DFT results

2H-WS2 (P63/mmc), C on S's site next to O on S's site | DFT-HSE06 | E_b (energy released on pairing) for Fermi level at the conduction band minimum: -0.07 eV
Y4ZrAs5 (I4/m, tetragonal) | DFT-r2SCAN (remark: metallic, and in good metals electrons carry most of the heat) | ratio of bulk modulus to shear modulus: 1.45 | longitudinal sound velocity: 5.47 km s⁻¹ | transverse elastic wave velocity v_t: 3.27 km s⁻¹ | average sound velocity: 3.62 km s⁻¹ | Debye temperature T_D: 376 K | minimum lattice thermal conductivity: 0.81 W m-1 K-1